Simulation summary

Calculations on Fe2 Sc1 Si2 [Pbcm] with PBEsol+DMFT at 600 K with a fixed double counting yield a magnetic ions' share of the states at the poorer edge of the gap by DMFT, taken as 0 if there is no gap or a wide band sets it of 0.00 % and an electronic heat capacity coefficient by DMFT of 42.5 mJ/(mol K²).

Calculations on Al1 Fe3 Y2 [R-3m] with r2SCAN yield an energy above hull of 55 meV/atom, a cohesive energy of 4.42 eV/atom, a states at Fermi level of 0.69 per eV per atom, an unenhanced Sommerfeld coefficient of 9.78 mJ/(mol K²) and a density of 5.89 g/cm³.

With r2SCAN, we obtain for Al1 Mg4 [Immm] an energy above hull of 35 meV/atom, a cohesive energy of 2.06 eV/atom, a states at Fermi level of 0.37 per eV per atom, an unenhanced Sommerfeld coefficient of 4.35 mJ/(mol K²) and a density of 1.95 g/cm³.

Calculations on an ordered Ta0.5Nb0.5Au(010) slab [Cmm2] (d_slab = 4.2 Å) with PBEsol+DMFT yield an electronic heat capacity coefficient γ of 2.914 mJ/(mol K²).

Calculations on Pd3 Sr1 [R-3m] with r2SCAN yield an energy above hull of 0.0 meV/atom, a cohesive energy of 4.06 eV/atom, a states at Fermi level of 0.82 per eV per atom, an unenhanced Sommerfeld coefficient of 7.72 mJ/(mol K²) and a density of 8.73 g/cm³.

With r2SCAN, we obtain for B2 Rh3 Y1 [P6/mmm] an isochoric heat capacity (50 K) of 34.2 J/(mol K), an isochoric heat capacity (100 K) of 73.2 J/(mol K), an isochoric heat capacity (200 K) of 112.8 J/(mol K), an isochoric heat capacity (298 K) of 129.6 J/(mol K), an isochoric heat capacity (600 K) of 144.0 J/(mol K) and an isochoric heat capacity (1000 K) of 147.6 J/(mol K).

With r2SCAN, we obtain for Fe2 Ir1 Ti1 [F-43m] an energy above hull of 51 meV/atom, a cohesive energy of 5.71 eV/atom, a states at Fermi level of 0.34 per eV per atom, an unenhanced Sommerfeld coefficient of 3.24 mJ/(mol K²), a density of 10.91 g/cm³ and a formation energy with spin-orbit coupling of -0.427 eV/atom.

With r2SCAN, we obtain for Cu1 Ir1 O4 Zn1 [Imma] an energy above hull of 86 meV/atom, a cohesive energy of 4.42 eV/atom, a states at Fermi level of 0.20 per eV per atom, an unenhanced Sommerfeld coefficient of 3.29 mJ/(mol K²), a density of 8.24 g/cm³ and a formation energy with spin-orbit coupling of -1.028 eV/atom.